Simulation summary

With r²SCAN, we obtain for the 151Eu Mössbauer spectrum of Eu2VSbO7 [Ima2, #46] a mean isomer shift against EuF3 of -4.1 mm/s.